| compound | space group | system | functional | remark | result |
|---|---|---|---|---|---|
| ZrSeS/MoSi$_2$N$_4$ vdW heterojunction | - | - | r2SCAN+rVV10 | - | binding energy 16.6 meV/Å²; spacing 3.31 Å; interface dipole 0.103 eV |
| ordered ZnTe$_{0.25}$Se$_{0.75}$ | P$\bar{4}$3m, No. 215 | CB electrons | HSE06 + spin-orbit coupling | - | highest power factor over relaxation time (300 K) 1.5 ×10¹⁰ W/(m K² s); highest power factor over relaxation time (600 K) 4.1 ×10¹⁰ W/(m K² s); highest power factor over relaxation time (900 K) 7.3 ×10¹⁰ W/(m K² s) |
| HfSSe | P63mc | -0.75% uniaxial strain along [1-100] | HSE06 hybrid DFT | - | computed smallest direct gap 2.354 eV |
| ZrTiMn$_2$Co$_2$ | Imm2, No. 44 | 1 + 1 superlattice | mBEEF | doubtful | net magnetic moment 0.67 μB/atom |
| FeO | I41/acd | - | HSE06 hybrid DFT | - | mean altermagnetic splitting in HSE06 0.476 eV |
| Ba2ZnAs2 | Ibam | holes | r2SCAN + spin-orbit coupling | The undoped crystal's own electrons and holes change the coefficient by 10 μV/K or more up to 10¹⁹ per cm³ at 900 K, and the second set's often at heavier doping and lower temperature too. Those values hang on the gap, and on giving electrons and holes the same relaxation time. r2SCAN usually makes a gap too narrow. HSE06 gives these bands a gap of 1.11 eV | highest power factor over relaxation time (300 K) 28 ×10¹⁰ W/(m K² s); highest power factor over relaxation time (600 K) 48 ×10¹⁰ W/(m K² s); highest power factor over relaxation time (900 K) 61 ×10¹⁰ W/(m K² s) |
| Sc$_2$SbTe | P6$_3$/mmc, No. 194 | - | r2SCAN meta-GGA | - | shear modulus 41 GPa; Young's modulus 103 GPa |
| BiSbTe$_3$ | R3m, No. 160 | at 600 K | r2SCAN+rVV10 | - | median free path (heat carriers) 10 nm; median speed (heat carriers) 1.3 km/s; median lifetime (heat carriers) 8.1 ps |
| USc₂Cs₂Se₆ | C2/m, No. 12 | - | r2SCAN+rVV10 | - | formation energy -1.80 eV/atom |
| Bi$_2$CoO$_6$ | P4$_2$/mnm, No. 136 | - | r2SCAN+U | - | electrons per atom (filled shells, O 2p) 5.0; band centre from the Fermi level (filled shells, O 2p) -2.90 eV |
| CuSeS$_3$ | P2$_1$, No. 4 | - | r2SCAN+rVV10 | - | formation energy -0.09 eV/atom |
| NbMoRhAl | P4mm | - | PET-MAD-S 1.6 (machine-learned potential) | - | lowest optical phonon at the zone centre (negative if imaginary) 126.2 cm⁻¹ |
| Rh$_5$B$_2$ | C2/c, No. 15 | - | r2SCAN meta-GGA | - | permittivity at 633 nm (ε1) -12; permittivity at 633 nm (ε2) 22 |
| MnCrF6 | R-3 | - | HSE06 hybrid DFT | - | net magnetic moment 0.88 μB/atom |
| Ag$_2$Au$_2$In | C2/c, No. 15 | - | r2SCAN meta-GGA | - | electrons per atom (filled shells, In 5p) 2.5; band centre from the Fermi level (filled shells, In 5p) -3.78 eV |
| MgRu | P2$_1$, No. 4 | - | r2SCAN meta-GGA | - | volume 16.0 Å³/atom |